Calculated properties

When ScAlN2 in No. 160 (at p = 8 GPa) is calculated with LDA, the computed min. direct gap is 3.171 eV.
When TaW3 in No. 10 is calculated with r²SCAN, the maximum phonon frequency is 227 1/cm, the DOS-weighted average phonon frequency ω_av is 163 1/cm, the Debye temp. (from avg. phonon frequency) is 312 K, the max. phononic bandgap width is 0 1/cm, the zero-point energy is 30.2 meV atom⁻¹ and the gravimetric heat capacity at constant volume (298 K) is 0.129 J/(g K).
We ran r2SCAN+rVV10 on GaSe2 in No. 2 and found that its exfoliation energy is 18.3 meV Å⁻², its energy cost per atom of exfoliating a layer is 86 meV atom⁻¹, its ionization potential (IP) of the isolated layer is 4.88 eV and its E_vac − E_CBM (monolayer) is 3.80 eV.
When Ba3ZnSi2 in P21/c is calculated with r²SCAN, the hole Fröhlich parameter α_h is 1.56, the E_bind of the hole polaron is 31 meV, the hole polaron effective mass is 2.2 m_0 and the averaged LO-phonon energy E_LO is 19 meV.
We ran r2SCAN+rVV10 on P6222 NbGe2(0001) on P63/mmc WSe2(0001) (remark: this method failed a lab check: work of separation) and found that its ideal work of separation (W_sep) is 0.525 J/m².
We ran r²SCAN on CaZnOS in P63mc and found that its highest polar LO phonon frequency is 619 1/cm.
We ran r²SCAN on Sr2ScO3 in No. 107 and found that its average volume per atom is 17.8 A^3/atom.
We ran HSE06 on a (0001)-oriented surface of V3C2 in No. 167 (9.1 Å thick film) and found that its computed band-gap energy is 0.00 eV.
We ran r²SCAN on ZrNbAs in No. 139 (under biaxial strain of +1.6% in the (001) plane, other dimensions fixed) and found that its average distance from each atom to its closest neighbor is 2.793 Å, its shortest Nb–neighbor distance in the first coordination shell is 2.803 Å and its longest Nb–X distance (X = first-shell neighbor) is 2.806 Å.
When NiV2F12 in No. 2 is calculated with r2SCAN+U+rVV10, the hole effective mass m_h* at 6° to the [1−10] axis is 6.1 m_0 and the hole effective mass along [110] is 21 m_0.
When Ba6PtRu2O12Cl2 in P-3m1 is calculated with r2SCAN + SOC, the magnetocrystalline anisotropy constant is -0.60 MJ/m³ and the E_MAE is -0.83 meV per magnetic atom.
When SnGe3C2 in P3m1 (+1.6% biaxial strain in the (0001) plane, other dimensions held) is calculated with PET-OMAD-S (machine-learned potential) (remark: without LO-TO splitting), the highest optical phonon frequency at Γ is 638 1/cm.
When the Mn 2p3/2 core level of τ-manganese aluminum is calculated with HSE06, the core-level binding energy referenced to the Fermi level is 637.30 eV.
We ran r2SCAN+rVV10 on C3H6Cl4CuN2O in No. 14 and found that its effective mass of holes in the c direction is 1.1 m_0.
When an As vacancy (V_As) in CuPt-ordered GaAlAs2 (3a position (0, 0, 0.62), optimal growth conditions for forming this defect) is calculated with r2SCAN with HSE06 band edges (remark: further charges may be stable), the E_f(q = -3, E_F = E_VBM) is 6.86 eV.
When negative charge carriers (e⁻) in BaAgInF6 in No. 149 is calculated with HSE06 + SOC, the (PF/τ)_max (300 K) is 3.2 ×10¹⁰ W/(m K² s), the (PF/τ)_max (600 K) is 8.9 ×10¹⁰ W/(m K² s) and the (PF/τ)_max (900 K) is 16 ×10¹⁰ W/(m K² s).
We ran r2SCAN+rVV10 on Y2TiSe5 in Pnma (no spin) and found that its formation enthalpy is -1.81 eV/atom.
We ran PBEsol on Sc3RhAl3Si2 in No. 189 and found that its K_0 is 118 GPa.
We ran r²SCAN on KMoTeO6 in No. 163 and found that its energy above hull (E_hull) is 92 meV atom⁻¹, its cohesive energy (E_coh) is 4.54 eV/atom, its ρ_calc is 4.19 g/cm^3 and its SOC-corrected formation energy is -1.668 eV/atom.
We ran HSE06 + SOC on negative charge carriers (e⁻) in tin monoxide in No. 57 and found that its Seebeck coefficient α for a doping density of 1e+18/cm³ at 900 K is -664 μV K⁻¹, its Seebeck coefficient α for a doping density of 1e+19/cm³ at 900 K is -466 μV K⁻¹, its Seebeck coefficient α for a doping density of 1e+20/cm³ at 900 K is -273 μV K⁻¹ and its Seebeck coefficient α for a doping density of 1e+21/cm³ at 900 K is -108 μV K⁻¹.
When Au substituting for Cu (site 4 of 5) in CoCu7 in P2/m (1 in 28) is calculated with r2SCAN+rVV10, the electronic density of states near the Fermi level (within about 0.4 eV) is 0.398 states/eV per atom, the spin polarisation in the vicinity of the Fermi level is -29.26 %, the M_tot per cell is 7.125 Bohr magnetons and the largest atomic spin magnetic moment is 1.861 Bohr magnetons.
We ran r2SCAN+rVV10 on a (0001)-oriented surface of WMoS4 in No. 187 (terminated by S over W, from the bulk band edges) and found that its surface electron affinity (EA) is 4.37 eV.
We ran r²SCAN on TiIr7 in No. 225 (remark: without LO-TO splitting) and found that its highest optical phonon frequency at Γ is 214 1/cm.
When SrAg2Sn2 in No. 12 is calculated with r²SCAN, the D(E_F) with spin-orbit interaction is 0.32 per eV per atom.